Compound	Symmetry	Case	Functional	Remark	Result
Cs2V3MoF12	R-3m	-	HSE	-	largest magnitude of the magnetisation integrated over one V-centred atomic sphere 2.02 μ_B; largest magnitude of the magnetisation integrated over one Mo-centred atomic sphere 1.75 μ_B
ordered Ga₀.₂₅Al₀.₇₅N	#6	vacancy on the N sublattice, site 1a at 0.88 0 0.34, in the growth that favours it most	r2SCAN with HSE06 band edges	further charges may be stable	ΔE_f(q = -3) with the Fermi energy at the VBM 19.68 eV